Computed values

- YGaI (P3̄m1): r2SCAN+rVV10 interband ε_2 at 0.5 eV 0.31, interband ε_2 at 0.75 eV 1.4, interband ε_2 at 1 eV 6.4, interband ε_2 at 1.25 eV 11, interband ε_2 at 1.5 eV 6.5, interband ε_2 at 2 eV 17
- LaYPd4Ge2 (P-6m2): r2SCAN interband ε_2 at 0.5 eV 41, interband ε_2 at 0.75 eV 20, interband ε_2 at 1 eV 14, interband ε_2 at 1.25 eV 8.6, interband ε_2 at 1.5 eV 6.7, interband ε_2 at 2 eV 6.9
- La4PSe3 (I4/mmm): r2SCAN+rVV10 interband ε_2 at 3 eV 3.1, interband ε_2 at 5 eV 6.8
- tetragonal Nb₄N₃: r2SCAN interband ε_2 at 0.5 eV 24, interband ε_2 at 0.75 eV 34, interband ε_2 at 1 eV 28, interband ε_2 at 1.25 eV 32, interband ε_2 at 1.5 eV 40, interband ε_2 at 2 eV 28